Calculated properties

## Na2RhNpSe4 [P2/m]
r²SCAN results
absolute local spin moment on Np including SOC: 3.16 μB

## KNaAmF6 [P-1]
r²SCAN results
absolute local spin moment on Am including SOC: 4.34 μB
total spin magnetic moment with spin-orbit coupling: 4.81 μB per formula unit

## Ba2MnSbO6 [I4/mmm]
r2SCAN+U results
absolute local spin moment on Mn including SOC: 3.38 μB
total spin magnetic moment with spin-orbit coupling: 4.00 μB per formula unit

## Gd3Au3Bi4 [I-43d]
r2SCAN+rVV10 results
absolute local spin moment on Gd including SOC: 7.06 μB

## Ca2CuWO6 [P21/c]
r²SCAN results
absolute local spin moment on Cu including SOC: 0.68 μB

## NpZn3As3 [R-3]
r²SCAN results
absolute local spin moment on Np including SOC: 3.59 μB
total spin magnetic moment with spin-orbit coupling: 3.88 μB per formula unit

## V2CoNiIr2Al2 [P-4m2]
r²SCAN results
absolute local spin moment on V including SOC: 0.84 μB
absolute local spin moment on Co including SOC: 1.62 μB
absolute local spin moment on Ni including SOC: 0.71 μB
total spin magnetic moment with spin-orbit coupling: 4.10 μB per formula unit

## MgMnPa2O8 [C2]
r²SCAN results
absolute local spin moment on Mn including SOC: 2.50 μB

## TaCoNi4 [P6/mmm]
r²SCAN results
absolute local spin moment on Ta including SOC: 0.16 μB
absolute local spin moment on Co including SOC: 1.22 μB
total spin magnetic moment with spin-orbit coupling: 1.27 μB per formula unit

## Tl3La2USe6 [C2/m]
r2SCAN+rVV10 results
absolute local spin moment on U including SOC: 2.48 μB

## CePa3O8 [R-3m]
r²SCAN results
absolute local spin moment on Ce including SOC: 0.87 μB
total spin magnetic moment with spin-orbit coupling: 2.54 μB per formula unit

## Rb3PaNp2Se6 [C2/m]
r2SCAN+rVV10 results
absolute local spin moment on Pa including SOC: 1.16 μB
absolute local spin moment on Np including SOC: 3.64 μB
total spin magnetic moment with spin-orbit coupling: 9.66 μB per formula unit

## RbPuTe2 [P6_3/mmc]
r2SCAN+rVV10 results
absolute local spin moment on Pu including SOC: 4.79 μB
total spin magnetic moment with spin-orbit coupling: 4.86 μB per formula unit

## Ti6ZnSn [P-6m2]
r²SCAN results
absolute local spin moment on Ti including SOC: 0.39 μB
total spin magnetic moment with spin-orbit coupling: 0.08 μB per formula unit

## Na4Bi3MnSe8 [R-3m]
r2SCAN+rVV10 results
absolute local spin moment on Mn including SOC: 4.12 μB
total spin magnetic moment with spin-orbit coupling: 4.01 μB per formula unit

## KAcRhO3 [C2/m]
r²SCAN results
absolute local spin moment on Rh including SOC: 0.56 μB